Computed values

delta-CdI<sub>2</sub>O<sub>6</sub> was studied in r²SCAN, of the electrons alone, at long wavelengths, where its birefringence equals 0.055 and its refractive index equals 2.000.
CPN<sub>3</sub> (R-3c, No. 167) was studied in HSE06, of the electrons alone, at long wavelengths, where its birefringence equals 0.342 and its refractive index equals 2.536.
Within r²SCAN, of the electrons alone, at long wavelengths, Sr3Ru(CN)4 (Cm) is found to have a birefringence of 0.498 and a refractive index of 2.315.
Within r²SCAN, of the electrons alone, at long wavelengths, Te<sub>2</sub>O<sub>3</sub>F<sub>2</sub> (Pmn2<sub>1</sub>, No. 31) is found to have a birefringence of 0.032 and a refractive index of 1.795.
Within r²SCAN, of the electrons alone, at long wavelengths, RbB2F7 (C2) is found to have a birefringence of 0.007 and a refractive index of 1.354.
Within r²SCAN, of the electrons alone, at long wavelengths, SnBi<sub>2</sub>Se<sub>4</sub> (R-3m, No. 166) is found to have a birefringence of 0.863 and a refractive index of 4.353.
NaKTe (Pnma, No. 62) was studied in r²SCAN, of the electrons alone, at long wavelengths, where its birefringence equals 0.010 and its refractive index equals 2.000.
NaSn4(PO4)3 (R3c) was studied in r²SCAN, of the electrons alone, at long wavelengths, where its birefringence equals 0.001 and its refractive index equals 1.885.
ScTeCl (Pmmn, No. 59) was studied in r²SCAN, of the electrons alone, where its birefringence equals 1.033 and its refractive index equals 2.624.
Within r²SCAN, of the electrons alone, at long wavelengths, Ba2PtTe (R-3m) is found to have a birefringence of 0.140 and a refractive index of 2.725.
Within r²SCAN, of the electrons alone, at long wavelengths, BeP2O6 (C2221) is found to have a birefringence of 0.017 and a refractive index of 1.483.